Calculated properties

## non-crystalline HfSiO4, Re_{Hf}, site average
hybrid DFT (HSE06) results
remark: this method missed its lab check; a learned potential made the glass
vertical level above valence band (charge -1 to 0): 2.37 eV
vertical level below conduction band (charge -1 to 0): 3.57 eV

## non-crystalline GeO2, Ru_{Ge}, site average
hybrid DFT (HSE06) results
remark: this method missed its lab check; a learned potential made the glass
vertical level above valence band (charge +2 to +1): 1.99 eV
vertical level below conduction band (charge +2 to +1): 3.24 eV
vertical level above valence band (charge +1 to 0): 3.47 eV
vertical level below conduction band (charge +1 to 0): 1.75 eV
vertical level above valence band (charge 0 to +1): 1.05 eV
vertical level below conduction band (charge 0 to +1): 4.17 eV

## amorphous HfO2, Ag on Hf's site, mean over sites
hybrid DFT (HSE06) results
remark: this method missed its lab check; a learned potential made the glass
vertical level above valence band (charge -2 to -3): 3.80 eV
vertical level below conduction band (charge -2 to -3): 1.82 eV
vertical level above valence band (charge -3 to -2): 1.04 eV
vertical level below conduction band (charge -3 to -2): 4.57 eV

## non-crystalline SiN1.333, La_{Si}, site average
hybrid DFT (HSE06) results
remark: this method missed its lab check in oxides; a learned potential made the glass; only 1 of 6 sites gave a value
vertical level above valence band (charge -1 to 0): 0.12 eV
vertical level below conduction band (charge -1 to 0): 3.79 eV

## non-crystalline Zr2Al2O7, C_{i}, site average
hybrid DFT (HSE06) results
remark: this method missed its lab check; a learned potential made the glass; only 2 of 6 sites gave a value
vertical level above valence band (charge +2 to +1): 5.07 eV
vertical level below conduction band (charge +2 to +1): 0.43 eV

## amorphous LaAlO3, interstitial C, mean over sites
hybrid DFT (HSE06) results
remark: this method missed its lab check; a learned potential made the glass
vertical level above valence band (charge -1 to 0): 2.07 eV
vertical level below conduction band (charge -1 to 0): 3.20 eV
vertical level above valence band (charge -2 to -1): 2.40 eV
vertical level below conduction band (charge -2 to -1): 2.87 eV
vertical level above valence band (charge -3 to -2): 1.82 eV
vertical level below conduction band (charge -3 to -2): 3.44 eV

## non-crystalline Ta2O5, Lu_{Ta}, site average
hybrid DFT (HSE06) results
remark: this method missed its lab check; a learned potential made the glass; only 2 of 6 sites gave a value
vertical level above valence band (charge -1 to 0): -0.01 eV
vertical level below conduction band (charge -1 to 0): 4.87 eV

## non-crystalline Si4N2O5, F_{N}, site average
hybrid DFT (HSE06) results
remark: this method missed its lab check in oxides; a learned potential made the glass; HSE06 spreads holes too much in silica; only 2 of 6 sites gave a value
vertical level above valence band (charge +1 to +2): -0.22 eV
vertical level below conduction band (charge +1 to +2): 5.56 eV
vertical level above valence band (charge +1 to 0): 4.12 eV
vertical level below conduction band (charge +1 to 0): 1.22 eV

## non-crystalline La2O3, Cd_{La}, site average
hybrid DFT (HSE06) results
remark: this method missed its lab check; a learned potential made the glass
vertical level above valence band (charge 0 to -1): 2.61 eV
vertical level below conduction band (charge 0 to -1): 2.14 eV

## non-crystalline InGaZnO4, Cr_{In}, site average
hybrid DFT (HSE06) results
remark: this method missed its lab check; a learned potential made the glass; only 3 of 6 sites gave a value
vertical level above valence band (charge +1 to +2): -0.14 eV
vertical level below conduction band (charge +1 to +2): 2.89 eV
vertical level above valence band (charge +1 to 0): 2.45 eV
vertical level below conduction band (charge +1 to 0): 0.21 eV

## non-crystalline La2Si2O7, Li_{i}, site average
hybrid DFT (HSE06) results
remark: this method missed its lab check; a learned potential made the glass; only 1 of 6 sites gave a value
vertical level above valence band (charge 0 to +1): 4.38 eV
vertical level below conduction band (charge 0 to +1): 1.78 eV

## non-crystalline Al2O3, Ga_{Al}, site average
hybrid DFT (HSE06) results
remark: this method missed its lab check; a learned potential made the glass
vertical level above valence band (charge +1 to 0): 2.39 eV
vertical level below conduction band (charge +1 to 0): 3.16 eV
vertical level above valence band (charge -1 to 0): 3.17 eV
vertical level below conduction band (charge -1 to 0): 2.29 eV
vertical level above valence band (charge -2 to -1): 2.29 eV
vertical level below conduction band (charge -2 to -1): 3.17 eV